DFT results

At the Boltzmann equation in the hybrid HSE06 level, Ba2CuWO6 in Cmc21 (temperature: 300) shows a mode-averaged phonon linewidth normalized by frequency at 300 K with the HSE06 hybrid functional of 3.3 % and an off-diagonal share of the lattice thermal conductivity at 300 K in an HSE06 BTE calculation of 19.83 %.